Simulation summary

## Br6MgSn2 (space group C2/m)
r²SCAN+rVV10 results
convex hull distance ΔE_hull: 16 meV per atom
cohesion energy: 3.07 eV atom⁻¹
crystal density: 4.65 g/cc
SOC-corrected formation energy: -1.100 eV atom⁻¹